{"formula": "Mg4P6N12Se", "sg": "I-43m", "xc": "r2SCAN shifted to the HSE06 gap", "threshold energy for direct absorption of 10 per micrometer [eV]": 7.03, "α_direct at λ = 589 nm [per μm]": 0.00, "ideal solar cell efficiency η (thickness L = 0.5 μm, direct absorption) [%]": 0.0}
{"formula": "NbBiSr2O6", "sg": "Pn-3", "xc": "r2SCAN shifted to the HSE06 gap", "threshold energy for direct absorption of 10 per micrometer [eV]": 3.56, "α_direct at λ = 589 nm [per μm]": 0.00, "ideal solar cell efficiency η (thickness L = 0.5 μm, direct absorption) [%]": 2.5}